Calculated properties

| compound | theory | remark | vibrational entropy at 300 K [k_B per atom] | zero-point energy [meV/atom] |
|---|---|---|---|---|
| melt-quenched amorphous Si0.52Al0.28P0.2O1.96 | r2SCAN+rVV10 | a learned potential made the glass | 1.73 | 103 |